We ran r²SCAN+rVV10 on Ca3MgNi2 (C2/m) and found that its states at the Fermi level is 0.60 per eV per atom.
We ran WC on Zn2Sn2Bi3As (C2) and found that its calculated band gap is 0.00 eV.